Simulation summary

crystal, symmetry, theory, result
Pd, Fm-3m, EAM (force field), volume of the conventional unit cell 58.88 Å³; number of atoms in the cell 4
L21 Rh2MnSn, -, r2SCAN0, unit-cell volume (16 atoms) 242.4 Å³; volume per atom 15.15 Å³
Cu3In2Sb4, P3, r2SCAN+rVV10, conventional cell volume (72 atoms) 1837 Å³; volume per atom 25.51 Å³
Pt2AuZn6, C2/m, MACE-MPA-0 (machine-learned potential), volume of the conventional unit cell 268.0 Å³; number of atoms in the cell 18
NdPt2, Fd-3m, HSE06+D3, cell volume V 442.6 Å³; number of formula units Z 8
Ba2BiCoO5, P1, r2SCAN+U, unit cell volume (18 atoms) 301.1 Å³
CaPbZr2O6, Pmm2, r2SCAN meta-GGA, unit-cell volume (10 atoms) 144.0 Å³; volume per atom 14.40 Å³
Sb3O4Cl, P2/c, r2SCAN+rVV10, conventional cell volume 284.8 Å³; number of formula units Z 2
zinc-blende InSb, -, "PET-MAD (a learned potential that was trained on r2SCAN), at its own relaxed structure and not DFT's", cell volume (Z = 4) 279.8 Å³; volume per atom 34.97 Å³
In4SSe, C2/m, HSE06 hybrid DFT, conventional cell volume (12 atoms) 322.5 Å³; volume per atom 26.87 Å³
rutile SnO2, -, MACE-MPA-0 (machine-learned potential), unit cell volume 75.21 Å³; number of formula units Z 2
Al3Ga2PAs4, Imm2, r2SCAN meta-GGA, volume of the conventional unit cell 446.5 Å³; number of formula units Z 2